Simulation summary

MoIn2Ba3O9 (space group Immm, no. 71) (at 300 K) was studied in DFT-r2SCAN, where its lattice thermal conductivity equals 2.4 W/(m K), its isotopically pure lattice thermal conductivity equals 2.4 W/(m K), its lattice thermal conductivity in 100 nm grains equals 2.1 W/(m K), its lattice thermal diffusivity equals 1.0 mm²/s, its isochoric heat capacity equals 2.38 MJ/(m³ K) and its heat capacity weighted anharmonic linewidth percent of frequency equals 4.0.

Within DFT-r2SCAN, Al2CaSb2O7 (space group R32, no. 155) (at 600 K) is found to have a lattice thermal conductivity of 2.6 W/(m K), an isotopically pure lattice thermal conductivity of 2.6 W/(m K), a lattice thermal conductivity in 100 nm grains of 2.1 W/(m K), a lattice thermal diffusivity of 1.0 mm²/s, an isochoric heat capacity of 2.49 MJ/(m³ K) and a heat capacity weighted anharmonic linewidth percent of frequency of 3.8.

Ba4SnSb4 (space group P42/nmc) (at 600 K) was studied in r2SCAN+rVV10, where its lattice thermal conductivity (a) equals 0.65 W/(m K), its lattice thermal conductivity (b) equals 0.65 W/(m K) and its lattice thermal conductivity (c) equals 0.55 W/(m K).

Within r2SCAN+rVV10, GeAsTe (space group Pnna, no. 52) (at 600 K) is found to have a lattice thermal conductivity (a) of 1.6 W/(m K), a lattice thermal conductivity (b) of 1.5 W/(m K) and a lattice thermal conductivity (c) of 0.30 W/(m K).

MnCs3O3 (space group P-1, no. 2) (at 300 K) was studied in r2SCAN+U, where its lattice thermal conductivity equals 0.84 W/(m K), its isotopically pure lattice thermal conductivity equals 0.84 W/(m K), its lattice thermal conductivity in 100 nm grains equals 0.74 W/(m K), its lattice thermal diffusivity equals 0.54 mm²/s, its isochoric heat capacity equals 1.56 MJ/(m³ K) and its heat capacity weighted anharmonic linewidth percent of frequency equals 5.0.

Within r2SCAN+U, brownmillerite-type Cr2Ca2O5 (at 300 K) is found to have a lattice thermal conductivity (a) of 3.6 W/(m K), a lattice thermal conductivity (b) of 4.0 W/(m K) and a lattice thermal conductivity (c) of 3.5 W/(m K).

AlCoCuSe4 (space group P4_122, no. 91) (at 300 K) was studied in DFT-r2SCAN (remark: metallic, and in good metals electrons carry most of the heat; the lattice part leaves out scattering by electrons, so may be too high), where its lattice thermal conductivity equals 7.7 W/(m K), its isotopically pure lattice thermal conductivity equals 7.8 W/(m K), its lattice thermal conductivity in 100 nm grains equals 3.8 W/(m K), its lattice thermal diffusivity equals 3.8 mm²/s, its isochoric heat capacity equals 2.03 MJ/(m³ K) and its heat capacity weighted anharmonic linewidth percent of frequency equals 1.0.

Within DFT-r2SCAN, matlockite-type GdOCl (at 600 K) is found to have a lattice thermal conductivity (a) of 3.6 W/(m K), a lattice thermal conductivity (b) of 3.6 W/(m K) and a lattice thermal conductivity (c) of 0.77 W/(m K).

Within r2SCAN+rVV10, chalcopyrite ZnGeSb2 (at 300 K) is found to have a lattice thermal conductivity of 17 W/(m K), an isotopically pure lattice thermal conductivity of 17 W/(m K), a lattice thermal conductivity in 100 nm grains of 6.3 W/(m K), a lattice thermal diffusivity of 12 mm²/s, an isochoric heat capacity of 1.41 MJ/(m³ K) and a heat capacity weighted anharmonic linewidth percent of frequency of 0.63.

Ti2NiO5 (space group Cmcm, no. 63) (at 600 K) was studied in r2SCAN+U, where its lattice thermal conductivity equals 4.6 W/(m K), its isotopically pure lattice thermal conductivity equals 4.6 W/(m K), its lattice thermal conductivity in 100 nm grains equals 3.4 W/(m K), its lattice thermal diffusivity equals 1.4 mm²/s, its isochoric heat capacity equals 3.36 MJ/(m³ K) and its heat capacity weighted anharmonic linewidth percent of frequency equals 7.0.

CaVC2O6 (space group R-3, no. 148) (at 600 K) was studied in r2SCAN+U, where its lattice thermal conductivity equals 3.6 W/(m K), its isotopically pure lattice thermal conductivity equals 3.6 W/(m K), its lattice thermal conductivity in 100 nm grains equals 3.0 W/(m K), its lattice thermal diffusivity equals 1.1 mm²/s, its isochoric heat capacity equals 3.12 MJ/(m³ K) and its heat capacity weighted anharmonic linewidth percent of frequency equals 3.7.

Within r2SCAN+U, WCrO4 (space group Cmmm, no. 65) (at 300 K) is found to have a lattice thermal conductivity of 40 W/(m K), an isotopically pure lattice thermal conductivity of 40 W/(m K), a lattice thermal conductivity in 100 nm grains of 21 W/(m K), a lattice thermal diffusivity of 14 mm²/s, an isochoric heat capacity of 2.80 MJ/(m³ K) and a heat capacity weighted anharmonic linewidth percent of frequency of 0.89.

ordered Rb0.5Na0.5PbAs (space group P3m1, no. 156) (at 300 K) was studied in r2SCAN+rVV10, where its lattice thermal conductivity equals 1.4 W/(m K), its isotopically pure lattice thermal conductivity equals 1.4 W/(m K), its lattice thermal conductivity in 100 nm grains equals 1.0 W/(m K), its lattice thermal diffusivity equals 1.1 mm²/s, its isochoric heat capacity equals 1.29 MJ/(m³ K) and its heat capacity weighted anharmonic linewidth percent of frequency equals 3.5.

CdLi2SiO4 (space group Pmn2_1, no. 31) (at 300 K) was studied in DFT-r2SCAN, where its lattice thermal conductivity equals 6.7 W/(m K), its isotopically pure lattice thermal conductivity equals 6.9 W/(m K), its lattice thermal conductivity in 100 nm grains equals 4.0 W/(m K), its lattice thermal diffusivity equals 2.5 mm²/s, its isochoric heat capacity equals 2.64 MJ/(m³ K) and its heat capacity weighted anharmonic linewidth percent of frequency equals 1.8.

Within DFT-r2SCAN, Al2Zn3Se6 (space group R3, no. 146) (at 300 K) is found to have a lattice thermal conductivity (a) of 6.4 W/(m K), a lattice thermal conductivity (b) of 6.4 W/(m K) and a lattice thermal conductivity (c) of 7.0 W/(m K).

Within DFT-r2SCAN, olivine-type CaYGaO4 (space group Pnma) (at 300 K) is found to have a lattice thermal conductivity (a) of 7.8 W/(m K), a lattice thermal conductivity (b) of 11 W/(m K) and a lattice thermal conductivity (c) of 10 W/(m K).

Within DFT-r2SCAN, VCu3Se4 (space group P-43m, no. 215) (at 600 K) is found to have a lattice thermal conductivity of 3.1 W/(m K), an isotopically pure lattice thermal conductivity of 3.2 W/(m K), a lattice thermal conductivity in 100 nm grains of 2.0 W/(m K), a lattice thermal diffusivity of 1.7 mm²/s, an isochoric heat capacity of 1.87 MJ/(m³ K) and a heat capacity weighted anharmonic linewidth percent of frequency of 3.7.

Within r2SCAN+rVV10, HfSe3 (space group P2_1/m, no. 11) (at 600 K) is found to have a lattice thermal conductivity (a) of 2.0 W/(m K), a lattice thermal conductivity (b) of 3.8 W/(m K) and a lattice thermal conductivity (c) of 0.48 W/(m K).

YSc2N3 (space group P-3m1) (at 300 K) was studied in DFT-r2SCAN, where its lattice thermal conductivity equals 16 W/(m K), its isotopically pure lattice thermal conductivity equals 16 W/(m K), its lattice thermal conductivity in 100 nm grains equals 10 W/(m K), its lattice thermal diffusivity equals 6.1 mm²/s, its isochoric heat capacity equals 2.62 MJ/(m³ K) and its heat capacity weighted anharmonic linewidth percent of frequency equals 1.7.

Within DFT-r2SCAN, Ba3Al10TiO20 (space group C2/m) (at 600 K) is found to have a lattice thermal conductivity of 2.7 W/(m K), an isotopically pure lattice thermal conductivity of 2.7 W/(m K), a lattice thermal conductivity in 100 nm grains of 2.2 W/(m K), a lattice thermal diffusivity of 0.89 mm²/s, an isochoric heat capacity of 2.99 MJ/(m³ K) and a heat capacity weighted anharmonic linewidth percent of frequency of 3.6.

Mg4Sb2O9 (space group P-3c1, no. 165) (at 300 K) was studied in DFT-r2SCAN, where its lattice thermal conductivity equals 11 W/(m K), its isotopically pure lattice thermal conductivity equals 11 W/(m K), its lattice thermal conductivity in 100 nm grains equals 6.1 W/(m K), its lattice thermal diffusivity equals 3.9 mm²/s, its isochoric heat capacity equals 2.80 MJ/(m³ K) and its heat capacity weighted anharmonic linewidth percent of frequency equals 1.1.

GePS (space group Pnna, no. 52) (at 600 K) was studied in r2SCAN+rVV10, where its lattice thermal conductivity equals 3.6 W/(m K), its isotopically pure lattice thermal conductivity equals 3.7 W/(m K), its lattice thermal conductivity in 100 nm grains equals 2.6 W/(m K), its lattice thermal diffusivity equals 2.0 mm²/s, its isochoric heat capacity equals 1.78 MJ/(m³ K) and its heat capacity weighted anharmonic linewidth percent of frequency equals 1.7.

Within DFT-r2SCAN, In2SrBa2O6 (space group I4/mmm, no. 139) (at 300 K) is found to have a lattice thermal conductivity of 2.3 W/(m K), an isotopically pure lattice thermal conductivity of 2.3 W/(m K), a lattice thermal conductivity in 100 nm grains of 1.9 W/(m K), a lattice thermal diffusivity of 1.0 mm²/s, an isochoric heat capacity of 2.16 MJ/(m³ K) and a heat capacity weighted anharmonic linewidth percent of frequency of 5.4.

Within r2SCAN+rVV10, GeSiTe3 (space group P-31m) (at 600 K) (remark: metallic, and in good metals electrons carry most of the heat; the lattice part leaves out scattering by electrons, so may be too high) is found to have a lattice thermal conductivity of 1.2 W/(m K), an isotopically pure lattice thermal conductivity of 1.2 W/(m K), a lattice thermal conductivity in 100 nm grains of 0.98 W/(m K), a lattice thermal diffusivity of 0.84 mm²/s, an isochoric heat capacity of 1.41 MJ/(m³ K) and a heat capacity weighted anharmonic linewidth percent of frequency of 5.0.